CoPt (P4/nmm, tetragonal), (110) facet, 7.6 Å thick by PBEsol+DMFT -> γ 72.36 mJ/(mol K²)
Y4Ni4Bi3Sb5 (P-4m2) by r²SCAN -> ΔE_hull 67 meV atom⁻¹, cohesion energy 4.11 eV atom⁻¹, density of states at the Fermi level 0.51 per eV per atom, bare Sommerfeld coefficient 19.0 mJ/(mol K²), calculated density 8.24 g/cm^3, spin-orbit-corrected formation energy per atom -0.688 eV atom⁻¹
TaWCo8Cu2 (P-4m2, tetragonal), (1,1) superlattice by PBEsol+DMFT -> γ 44.35 mJ/(mol K²)
Hf3Ti3CoSb2 (P-62m, hexagonal) by PBEsol+DMFT -> γ 17.370 mJ/(mol K²)